DFT results

r2SCAN + SOC predicts that RuAsP (Pmn21) (remark: The undoped crystal's own electrons and holes change the coefficient by 10 μV/K or more up to 10¹⁸ per cm³ at 600 K and up to 10¹⁹ at 900 K, and the second set's often at heavier doping and lower temperature too. Those values hang on the gap, and on giving electrons and holes the same relaxation time. r2SCAN usually makes a gap too narrow. HSE06 gives these bands a gap of 0.98 eV) has an intrinsic Seebeck coefficient along the c axis at 300 K of 738 uV/K, an intrinsic Seebeck coefficient along the c axis at 600 K of 414 uV/K and an intrinsic Seebeck coefficient along the c axis at 900 K of 283 uV/K. HSE06 predicts that CaNiP2O7 (P-1) has a largest absolute integrated magnetization in any Ni atomic sphere of 1.76 μ_B.